Simulation summary

compound  space group  case  method  result
GaIn2N5Y2  R-3m  biaxial ε∥ = -1.5%, (10-10) plane  r²SCAN  lowest optical phonon frequency at Γ (imaginary shown as negative) 34.30 cm⁻¹
Fe2NiV  P4/mmm  -  r²SCAN  local magnetic moment on V -1.70 Bohr magnetons; local magnetic moment on Fe 2.45 Bohr magnetons; local magnetic moment on Ni 0.13 Bohr magnetons
CCaMn  P42/nnm  -  r²SCAN  mass per unit volume 3.39 g/cm³; formation energy ΔEcp relative to the most competing phases 203 meV/atom; E_coh 4.26 eV/atom; total DOS at the Fermi energy 0.37 per eV per atom
AlIn3N4  Cm  -  r²SCAN  temperature derivative of the conduction band minimum energy at 300 K without thermal expansion -0.09 meV/K; ZPR_c at fixed lattice constants -43 meV; conduction band edge shift at 300 K (fixed lattice) -59 meV